Computed values

Q: What does r2SCAN+rVV10 give for LiCl(100) (Fm-3m) grown on Rb2PbCl6(100) (Fm-3m)?
A: The ideal work of separation (W_sep) is 0.158 J m⁻², the shortest interfacial contact distance is 2.52 Å and the potential step due to the interface dipole is 0.431 eV.

Q: What does r2SCAN+rVV10 give for ZrN(100) (Fm-3m) grown on InTe(100) (Fm-3m)?
A: The ideal work of separation (W_sep) is 1.33 J m⁻², the shortest interfacial contact distance is 2.98 Å and the V_CPD is -2.29 eV.

Q: What does r2SCAN+rVV10 give for ZnS(100) (F-43m) grown on Ca4Sb2O(001) (I4/mmm)?
A: The ideal work of separation (W_sep) is 0.93 J m⁻², the shortest interfacial contact distance is 2.54 Å and the potential step due to the interface dipole is 0.32 eV.

Task: estimate the r2SCAN+rVV10 result for LaZn5(0001) (P6/mmm) grown on HfTe2(0001) (P-3m1).
Answer: ideal work of separation (W_sep) 0.711 J m⁻², shortest interfacial contact distance 3.02 Å and V_CPD -1.14 eV

Task: estimate the r2SCAN+rVV10 result for ZnSnAs2(110) (I-42d) grown on GaAs(110) (F-43m).
Answer: ideal work of adhesion 1.63 J m⁻², shortest interfacial contact distance 2.42 Å and interface dipole barrier -0.02 eV

Q: What does r2SCAN+rVV10 give for InGaP2(100) (P-4m2) [zincblende (110)] grown on SrSnO3(001) (Pnma)?
A: The ideal work of separation (W_sep) is 1.60 J m⁻², the shortest interfacial contact distance is 1.61 Å and the potential step due to the interface dipole is 0.419 eV.

Q: What does r2SCAN+rVV10 give for CaCd2Sb2(0001) (P-3m1) grown on GeSb2Te4(0001) (R-3m)?
A: The ideal work of separation (W_sep) is 0.366 J m⁻², the shortest interfacial contact distance is 3.00 Å and the potential step due to the interface dipole is 0.166 eV.

Task: estimate the r2SCAN+rVV10 result for Cmcm ZrGe2(021) on Pnma Ni2Si(101).
Answer: ideal work of separation (W_sep) 2.85 J m⁻², shortest interfacial contact distance 2.31 Å and V_CPD -0.25 eV

Q: What does r2SCAN+rVV10 give for Pnma Co2Si(100) on P63/mmc Ho(10-10)?
A: The ideal work of separation (W_sep) is 4.36 J m⁻², the shortest interfacial contact distance is 2.38 Å and the V_CPD is 0.53 eV.

Task: estimate the r2SCAN+rVV10 result for the Ag(001)/zircon-type HfSiO4(100) interface (remark: this method failed a lab check: a work of adhesion's change between two substrates).
Answer: separation work 0.720 J m⁻², work of adhesion (lesser of the work of separation and twice the metal surface energy) 0.721 J m⁻² and angle of contact 116 deg

Task: estimate the r2SCAN+rVV10 result for Sb(0001) (R-3m) grown on LaPt2(111) (Fd-3m).
Answer: ideal work of separation (W_sep) 1.61 J m⁻², shortest interfacial contact distance 2.63 Å and V_CPD 1.67 eV

Q: What does r2SCAN+rVV10 give for Pnma Sr2Sn(100) on I-42d CuInS2(103)?
A: The ideal work of separation (W_sep) is 1.70 J m⁻², the shortest interfacial contact distance is 2.71 Å and the potential step due to the interface dipole is -3.46 eV.

Task: estimate the r2SCAN+rVV10 result for the Cu(111)/β-NaFeO2-type LiGaO2(010) interface (remark: this method failed a lab check: a work of adhesion's change between two substrates).
Answer: separation work 1.30 J m⁻², work of adhesion (lesser of the work of separation and twice the metal surface energy) 1.30 J m⁻² and angle of contact 107 deg

Q: What does r2SCAN+rVV10 give for HfO2(110) (Fm-3m) grown on Sr3GeO(100) (Pnma)?
A: The ideal work of separation (W_sep) is 1.22 J m⁻², the shortest interfacial contact distance is 2.46 Å and the potential step due to the interface dipole is 0.182 eV.

Q: What does r2SCAN+rVV10 give for LaOS(110) (Cmce) grown on SrO(100) (Fm-3m)?
A: The ideal work of separation (W_sep) is 0.820 J m⁻², the shortest interfacial contact distance is 2.30 Å and the potential step due to the interface dipole is 0.449 eV.

Q: What does r2SCAN+rVV10 give for TaN(100) (Fm-3m) grown on PdSb2(100) (Pa-3)?
A: The ideal work of separation (W_sep) is 1.20 J m⁻², the shortest interfacial contact distance is 2.90 Å and the V_CPD is -1.50 eV.